Calculated properties

NiAgF5 in C2/c, monoclinic | r2SCAN+U | CBM effective mass: 5.10 m₀
Au2Cr in I4/mmm, tetragonal, uniaxial strain ε = +2.4% along [001] | DFT-PBEsol | unit-cell parameter a: 3.361 Å | cell length c: 8.639 Å | ρ: 15.17 g/cc | mean distance to the closest neighbouring atom: 2.761 Å | shortest Au–neighbor distance in the first coordination shell: 2.761 Å | longest center-to-vertex distance in the Au coordination polyhedron: 2.915 Å
ScAgZn6 in Cmmm, P4/mmm order | PET-OMat-S (machine-learned potential) | atomic volume: 16.2 A^3/atom
CdHg4Se2Te3 in C2/m, at 6 GPa | PET-MAD-S 1.6 (machine-learned potential) | atomic volume: 24.3 A^3/atom